## ScZrTi in P6̄m2
DFT (r2SCAN) results
remark: the magnetic order is undecided
total spin moment: 0.00 μB per formula unit

## SrAu3Ga2 in P6/mmm
DFT (r2SCAN) results
net moment per formula unit: 0.00 μB

## CuV3O8 in C2/m
TASK results
remark: doubtful: the result may have an error that comes from the set-up or the analysis; other calculations of this phase find no net moment
total spin moment per formula unit: 1.57 μB

## MnCu₂Ga in P4/mmm
DFT-PBEsol results
net moment: 0.00 μB/formula unit